Crystal; Space group; Theory; Result
YAu2Si2; I4/mmm; vdW-DF3-opt2; "volume of the conventional unit cell (10 atoms) 183.8 Å³; volume per atom 18.38 Å³"
AgCuPt12Zr2; No. 139; EAM (force field); volume of the conventional unit cell (Z = 2) 506.5 Å³